Computed values

r2SCAN gives Sr2Zn3Si [Fmmm, #69] an electric field gradient Vzz at Si of -0.40 ×10²¹ V/m² and a Si-site field-gradient asymmetry parameter of 0.12.
r2SCAN+U+rVV10 predicts that K2LiVBr6 [C2/m, #12] has an electric field gradient Vzz at K of 0.72 ×10²¹ V/m², a K-site field-gradient asymmetry parameter of 0.71, a K quadrupolar coupling constant CQ (absolute value) of 1.05 MHz, a highest NQR transition frequency for K of 0.567 MHz, an electric field gradient Vzz at Li of -0.035 ×10²¹ V/m² and a Li-site field-gradient asymmetry parameter of 0.63.
r2SCAN gives SrSnWO6 [P-31c, #163] an electric field gradient Vzz at W of 4.03 ×10²¹ V/m², a W-site field-gradient asymmetry parameter of 0.00, an electric field gradient Vzz at O of 3.25 ×10²¹ V/m², an O-site field-gradient asymmetry parameter of 0.57, an O quadrupolar coupling constant CQ (absolute value) of 2.01 MHz and a highest NQR transition frequency for O of 0.572 MHz.
r2SCAN gives Ti2CSb [R-3m, #166] an electric field gradient Vzz at Sb of -27.7 ×10²¹ V/m², a Sb-site field-gradient asymmetry parameter of 0.00, a Sb quadrupolar coupling constant CQ (absolute value) of 364 MHz and a highest NQR transition frequency for Sb of 109 MHz.
r2SCAN gives TmNiSi2 [Cmcm, #63] an electric field gradient Vzz at Ni of 0.34 ×10²¹ V/m², a Ni-site field-gradient asymmetry parameter of 0.13, a Ni quadrupolar coupling constant CQ (absolute value) of 1.34 MHz and a highest NQR transition frequency for Ni of 0.674 MHz.
r2SCAN gives Na2RaSn [Pmmn] an electric field gradient Vzz at Na of 1.57 ×10²¹ V/m², a Na-site field-gradient asymmetry parameter of 0.27, a Na quadrupolar coupling constant CQ (absolute value) of 3.95 MHz, a highest NQR transition frequency for Na of 2.00 MHz, an electric field gradient Vzz at Ra of -9.83 ×10²¹ V/m² and a Ra-site field-gradient asymmetry parameter of 0.07.
r2SCAN gives Ti9InGa2 [P4/mmm, #123] an electric field gradient Vzz at In of -0.24 ×10²¹ V/m², an In-site field-gradient asymmetry parameter of 0.00, an In quadrupolar coupling constant CQ (absolute value) of 4.56 MHz, a highest NQR transition frequency for In of 0.760 MHz, an electric field gradient Vzz at Ga of -0.79 ×10²¹ V/m² and a Ga-site field-gradient asymmetry parameter of 0.00.
r2SCAN predicts that MnPd8Ge2 [Cm, #8] has an electric field gradient Vzz at Mn of 4.17 ×10²¹ V/m², a Mn-site field-gradient asymmetry parameter of 0.17, a Mn quadrupolar coupling constant CQ (absolute value) of 33.2 MHz, a highest NQR transition frequency for Mn of 9.92 MHz, an electric field gradient Vzz at Ge of -3.30 ×10²¹ V/m² and a Ge-site field-gradient asymmetry parameter of 0.89.
r2SCAN gives Sr2Cu(BO3)2 [P21/c] an electric field gradient Vzz at Sr of 6.71 ×10²¹ V/m², a Sr-site field-gradient asymmetry parameter of 0.40, a Sr quadrupolar coupling constant CQ (absolute value) of 49.5 MHz, a highest NQR transition frequency for Sr of 8.14 MHz, an electric field gradient Vzz at Cu of -3.15 ×10²¹ V/m² and a Cu-site field-gradient asymmetry parameter of 0.43.
r2SCAN gives Ni8RuRh2 [C2/m] an electric field gradient Vzz at Ru of 1.12 ×10²¹ V/m², a Ru-site field-gradient asymmetry parameter of 0.08, a Ru quadrupolar coupling constant CQ (absolute value) of 12.4 MHz, a highest NQR transition frequency for Ru of 3.72 MHz, an electric field gradient Vzz at Rh of 0.79 ×10²¹ V/m² and a Rh-site field-gradient asymmetry parameter of 0.70.
r2SCAN+U+rVV10 predicts that CsPb2MnCl8 [P-1, #2] has an electric field gradient Vzz at Mn of -2.63 ×10²¹ V/m², a Mn-site field-gradient asymmetry parameter of 0.17, a Mn quadrupolar coupling constant CQ (absolute value) of 21.0 MHz and a highest NQR transition frequency for Mn of 6.26 MHz.
r2SCAN gives Ba5Si3F [I4/mcm, #140] an electric field gradient Vzz at F of 0.26 ×10²¹ V/m² and a F-site field-gradient asymmetry parameter of 0.00.
r2SCAN+rVV10 predicts that C6H14Mn2N2O10P2 [P21/c, #14] has an electric field gradient Vzz at N of -2.90 ×10²¹ V/m², a N-site field-gradient asymmetry parameter of 0.87, a N quadrupolar coupling constant CQ (absolute value) of 1.43 MHz, a highest NQR transition frequency for N of 1.39 MHz, an electric field gradient Vzz at Mn of 2.98 ×10²¹ V/m² and a Mn-site field-gradient asymmetry parameter of 0.70.
r2SCAN predicts that La2ZnGa10 [I4/mmm, #139] has an electric field gradient Vzz at La of 0.62 ×10²¹ V/m², a La-site field-gradient asymmetry parameter of 0.00, a La quadrupolar coupling constant CQ (absolute value) of 3.11 MHz, a highest NQR transition frequency for La of 0.667 MHz, an electric field gradient Vzz at Zn of -0.40 ×10²¹ V/m² and a Zn-site field-gradient asymmetry parameter of 0.00.
r2SCAN+rVV10 gives PuCCl [C2/m, #12] an electric field gradient Vzz at C of -4.11 ×10²¹ V/m², a C-site field-gradient asymmetry parameter of 0.15, an electric field gradient Vzz at Cl of 1.17 ×10²¹ V/m², a Cl-site field-gradient asymmetry parameter of 0.27, a Cl quadrupolar coupling constant CQ (absolute value) of 2.31 MHz and a highest NQR transition frequency for Cl of 1.17 MHz.
r2SCAN+U predicts that MnTiO3 [C2/m] has an electric field gradient Vzz at Mn of 4.43 ×10²¹ V/m², a Mn-site field-gradient asymmetry parameter of 0.26, a Mn quadrupolar coupling constant CQ (absolute value) of 35.4 MHz, a highest NQR transition frequency for Mn of 10.5 MHz, an electric field gradient Vzz at Ti of -3.31 ×10²¹ V/m² and a Ti-site field-gradient asymmetry parameter of 0.55.